{"formula": "USbS4", "sg": "C2/m", "xc": "r²SCAN+rVV10 shifted to the HSE06 gap", "long-wavelength index of refraction": 2.94, "optical dielectric constant": 8.63, "refractive index at 589 nm": 3.36, "long-wavelength birefringence": 0.700, "optical birefringence at 589 nm": 1.047, "photon energy hν at the 1 per micron onset of direct absorption [eV]": 1.78}
{"formula": "AlGa5Zn2", "sg": "Immm", "xc": "DFT-r2SCAN", "B0 [GPa]": 67}
{"formula": "AuSbO3", "sg": "C2/m", "case": "gold antisite on the antimony site (Au_{Sb})", "xc": "r²SCAN with HSE06 band edges", "remark": "The perfect crystal gains by a distortion that a defect or a carrier set off in another calculation, so it is probably unstable at 0 K, and these numbers are for the undistorted form", "unpaired electron count at charge 0": 2, "unpaired electron count at charge -1": 1}
{"formula": "Al2AgNi3Hf2", "sg": "P3m1", "xc": "DFT-r2SCAN", "λ_dip (reflectance) [nm]": 670, "R at the reflectance dip [%]": 39}
{"formula": "SCBO", "sg": "I-42m", "xc": "DFT-HSE06", "calculated Eg [eV]": 3.86}
{"formula": "BaZn2Hf2O7", "sg": "I4/mmm", "xc": "DFT-r2SCAN", "calculated minimum direct band gap [eV]": 4.05, "calculated band gap including spin-orbit coupling [eV]": 3.55}
{"formula": "Au2Se3O10", "sg": "Cmc21", "case": "cobalt dopant on a gold site (Co_{Au})", "xc": "r²SCAN+rVV10 with HSE06 band edges", "ZPL energy for electron capture by the +1 charge state [eV]": 1.94, "Franck-Condon shift dFC for capture of an electron by a center of charge +1 [eV]": 0.42, "mean phonon energy ħω for electron capture at q = +1 [meV]": 64, "luminescence band maximum for radiative capture of an electron by the defect with charge +1 [eV]": 1.51}
{"formula": "F-43m AlSb(110) on P-4m2 CdZnTe2(100) [zincblende (110)], fit 3", "xc": "r²SCAN+rVV10", "remark": "this method missed its lab check", "valence band offset Ev(AlSb) − Ev(CdZnTe2) [eV]": 0.24, "conduction band offset Ec(AlSb) − Ec(CdZnTe2) [eV]": 0.37}
{"formula": "SnNi2BiO6", "sg": "R3", "xc": "DFT-r2SCAN", "calculated Eg [eV]": 0.00}
{"formula": "Y3CuO", "sg": "Cmcm", "xc": "BEEF-vdW", "density of electronic states g(E) within roughly 0.4 eV on either side of the Fermi level [states/eV per atom]": 0.792}
{"formula": "AlGaO2", "sg": "R-3m", "case": "p-type transport", "xc": "HSE06+SOC", "thermopower S with 1e+18 carriers/cm³ at 900 K [uV/K]": 59, "thermopower S with 1e+19 carriers/cm³ at 900 K [uV/K]": 72, "thermopower S with 1e+20 carriers/cm³ at 900 K [uV/K]": 83}
{"formula": "Mg(OH)Cl", "sg": "P63mc", "xc": "HSE06+D3", "highest zone-centre vibrational wavenumber from HSE06, excluding the LO shift [cm⁻¹]": 3788, "strongest IR line intensity normalized to the sum of all IR intensities, calculated with HSE06 [%]": 29, "integrated molar absorption coefficient of the strongest IR line at the HSE06 level [km/mol per formula unit]": 515, "volume-normalized sum of all IR mode intensities calculated with HSE06 [km/mol per Å³]": 35.61}